- monoclinic TlAsOF4 in P21/c, No. 14: r2SCAN average volume per atom 15.6 Å³ per atom
- tetragonal GdCu2O4 in I41/a, No. 88: PBEsol average volume per atom 11.0 Å³ per atom
- monoclinic Ba2Ga4Te5Se3 in Pm, No. 6: HSE06 average volume per atom 33.6 Å³ per atom
- tetragonal Mg2RuCu in P4/mmm, No. 123: r2SCAN-L average volume per atom 14.9 Å³ per atom